Crystal  Space group  System  Theory  Remark  Result
Ba2NH  R-3m, rhombohedral  Na_{Ba} center  r²SCAN with HSE06 band edges  further charges may be stable  transition level (+2/-1) above Ev 1.07 eV; transition level (+2/-1) below Ec 0.91 eV
monoclinic SrAl2O4  -  Cl_{O} center, 2a position with (x, y, z) = (0.34, 0.5, 0.33)  DD-RSH-CAM  -  transition level (+1/-1) above Ev 6.74 eV; transition level (+1/-1) below Ec 1.56 eV